According to AMSET (on r2SCAN's bands), chalcopyrite LiInTe2 (space group I-42d) (light: lamp, lifetime: 1, gap: HSE06, bands: semilocal) has a μ_n in the cell of 124.6 cm²/(V s) and a hole mobility (μ_h) of the cell's absorber of 29.7 cm²/(V s).

According to AMSET (on r2SCAN's bands), K₂Na₇Sb₃ (space group P3̄m1, no. 164) (light: sun, lifetime: 1, gap: HSE06, bands: semilocal) has a μ_n in the cell of 148.5 cm²/(V s) and a hole mobility (μ_h) of the cell's absorber of 10.9 cm²/(V s).